{"compound": "beta-cristobalite SiO2", "space_group": "I-42d", "system": "(110) surface, 7.1 Å film", "expt.": "SiO2 (amorphous): surface ionisation energy = 9.4 eV", "method": "PBE0@PBE", "surface ionization energy [eV]": 9.79}